compound, space group, functional, volume [Å³/atom]
V7Ga3H2, "Cmmm, no. 65", DFT-r2SCAN, 11.6